DFT results

DFT (LDA) gives SrGe2I6 (C2/m) (remark: doubtful) a harmonic mean of the directional hole effective masses of 0.920 m_0.
DFT (r2SCAN) predicts that Mg3Zn3S5Se (P1) has a harmonic mean of the directional hole effective masses of 0.576 m_0.
WC predicts that ordered Rb1.5K0.5S (P-4m2) has a harmonic mean of the directional hole effective masses of 2.529 m_0.
HLE17 predicts that CsCuSe (cesium copper selenide) (Cmcm) (remark: doubtful) has a harmonic mean of the directional hole effective masses of 0.901 m_0.
DFT (r2SCAN) predicts that Mg3BN3 (P63/m) has a harmonic mean of the directional hole effective masses of 1.889 m_0.
DFT-PBEsol gives zinc-blende Si0.5Ge0.5 (F-43m) (-1% strain applied along the [001] axis) a harmonic mean of the directional hole effective masses of 0.163 m_0, an E_strained − E_unstrained of 0.755 meV atom⁻¹ and a uniaxial stress (+ tensile, − compressive) of -1.082 GPa.
DFT-PBEsol gives the Ti-Mn-Pt-Al compound TiMnPtAl (F-43m) (remark: doubtful: the gap is so narrow that the bands may be inverted) a harmonic mean of the directional hole effective masses of 0.289 m_0.
rev-vdW-DF2 gives YAgSe2 (yttrium silver selenide) (P-42_1m) a harmonic mean of the directional hole effective masses of 0.535 m_0.
TPSS predicts that MgHgZnTe3 (magnesium mercury zinc telluride) (Imm2) (shear strain of +3.6% between the [010] and [001] directions) has a harmonic mean of the directional hole effective masses of 0.214 m_0.
DFT-PBEsol gives Na2CdGeSe4 (I-4) a harmonic mean of the directional hole effective masses of 0.470 m_0, a Hill-averaged shear modulus G_H of 5.69 GPa, an isotropic Young's modulus in the Voigt–Reuss–Hill (VRH) scheme of 15.82 GPa, a c11 of 49.66 GPa, a c12 of 23.76 GPa and a c13 of 24.95 GPa.
r²SCAN+D4 predicts that BaCdOPo (P63mc) has a harmonic mean of the directional hole effective masses of 0.255 m_0.
DFT (r2SCAN) gives CsAgCaH4 (cesium silver calcium hydride) (I4mm) (remark: doubtful) a harmonic mean of the directional hole effective masses of 1.126 m_0.
rev-vdW-DF2 gives C22H18O2 (P-1) (under 0.5 GPa pressure) (remark: doubtful) a harmonic mean of the directional hole effective masses of 3.807 m_0.
HSE06+D3(BJ) predicts that C3F3BrN2S3 (P2_1/m) (remark: doubtful) has a harmonic mean of the directional hole effective masses of 2.585 m_0.
revTPSS predicts that ordered Mg0.25Cd0.5Hg0.25S (I-42m) (+1.6% strain applied along the [100] axis) has a harmonic mean of the directional hole effective masses of 0.429 m_0 and an optical transition energy (median) of 5.645 eV.
vdW-DF-cx gives YInCl6 (yttrium indium chloride) (C2/c) (remark: doubtful) a harmonic mean of the directional hole effective masses of 2.019 m_0.